{"formula": "Σ7(21-30) grain boundary in ruthenium with segregated boron", "xc": "PBE", "work per unit area to separate the interface into two free surfaces [J m⁻²]": 5.11, "Rice–Wang embrittling potency [eV per solute]": -0.429, "segregation energy of the most weakly bound solute [eV]": -2.01, "eGB [angstrom]": 0.380}